First-principles data

According to r2SCAN+U, monoclinic gadolinium vanadium oxide Gd2V2O7 in C2, no. 5 (remark: has imaginary modes; without LO-TO splitting) has a highest zone-center phonon frequency of 789 cm⁻¹.